Calculated properties

Crystal, Space group, System, Method, Remark, Surface formation energy [J/m²]
Lu5Pb3Ge, C2/m, (001) face, r²SCAN, -, 1.12
LaTe2, P4/nmm, "(001) surface, ending in Te over La", r2SCAN+rVV10, -, 0.52
MoBO3, R-3c, (10-17) surface, r2SCAN+U, -, 1.48
PtBeGe, F-43m, (110) face, r²SCAN, -, 0.95
Ti2ReOs, Fm-3m, (111) face, r2SCAN+rVV10, -, 3.70
Ag2ZrTeO6, R-3, (20-25) face, r²SCAN, -, 1.14
YCo2Ge2, I4/mmm, "(101) surface, ending in half a plane of Y over Co", r²SCAN, -, 1.81
LiZrSe2, I41/amd, (001) surface, GGA-PBEsol, -, 0.40
Mn2Si, I4/mmm, (110) face, r²SCAN, -, 1.61
Hf2NiGa3, R-3m, "(11-23) face, spin-restricted", GGA-PBEsol, -, 1.81
Sc2SeS2, Immm, (010) face, r2SCAN+rVV10, -, 0.59
Ba24NiZr5O36, P-3, "(01-11) face, spin-restricted", r²SCAN, may be polar, 0.81
CsRbPt, P6_3/mmc, (10-10) face, r2SCAN+rVV10, perhaps lowered by a distortion, 0.34
Rh8Cu, I4/mmm, "(110) face, 5.6 Å slab", SevenNet-l3i5 (machine-learned potential), -, 1.99
Sc4Hf3O12, P-1, (01-1) face, r²SCAN, -, 1.21
Ni6IrCu, Fm-3m, (111) face, r²SCAN, -, 2.08
Ni5Al3, Cmmm, "(221) face, top layer NiAl, then Ni3Al", r²SCAN, -, 1.95
(SF3)(BF4), P3_1, (01-13) face, r2SCAN+rVV10, perhaps lowered by a distortion, 0.19
PbIn16Se7S16, C2, (001) surface, r²SCAN, perhaps lowered by a distortion, 0.38
CaGaN, P4/nmm, "(100) face, top layer CaGaN, then CaGaN", r²SCAN, -, 1.21
La3BeVS7, P6_3, "(10-10) face, top layer La, then S, S and BeS", r²SCAN, -, 0.88
Ca4Co3C5, P-1, (01-2) face, r²SCAN, -, 1.17
Ag3SbS4, I-42m, (001) face, r²SCAN, -, 0.25
Al2GeSe, I-42d, "(110) face, 4.1 Å slab", GGA-PBEsol, -, 0.57
Mg2Au3Bi, P4/mmm, "(110) face, 4.7 Å slab", HSE12s, doubtful: it includes the strain energy of another functional's geometry, 0.63
ordered Hf2In2.5Al0.5, P4/m, (130) face, r²SCAN, -, 1.39
Li4CaMg2Si2N6, C2/m, (100) surface, r²SCAN, -, 1.21
RbBaSb, Pnma, (102) face, r²SCAN, -, 0.33
Rb2LiIrH6, P-3m1, "(11-20) surface, 11.8 Å film", r²SCAN, -, 0.35
BaGaBi2, I4/mmm, (105) surface, r2SCAN+rVV10, -, 0.53
NaBaBO3, C2/m, (001) face, r²SCAN, may be polar, 0.92
C4H5LiO2, C2/c, "(20-1) surface, ending in H (out of H3CO) over HC, H, C, H2CO (out of H3CO) and LiC", r2SCAN+rVV10, -, 0.18